r2SCAN+rVV10 run on C14H14MoO6 (P-1) finished: ΔE(VB1–VB2) = 0.00 eV
r2SCAN run on RaSrPdF6 (Aea2) finished: ΔE(VB1–VB2) = 0.00 eV
r2SCAN+rVV10 run on Ba8AsP3Br4 (R-3m) finished: ΔE(VB1–VB2) = 0.00 eV
r2SCAN run on KTlMg2F6 (P4/mmm) finished: ΔE(VB1–VB2) = 1.90 eV
r2SCAN+rVV10 run on C12H10Br3N2Sb (P-1) finished: ΔE(VB1–VB2) = 0.23 eV
r2SCAN+rVV10 run on Cs2Sn2ICl5 (Amm2) finished: ΔE(VB1–VB2) = 1.70 eV
r2SCAN+rVV10 run on Cs2SeCl6 (cesium hexachloroselenate) (Fm-3m) finished: ΔE(VB1–VB2) = 0.32 eV
r2SCAN+rVV10 run on C19H16BrP (P21) finished: ΔE(VB1–VB2) = 0.00 eV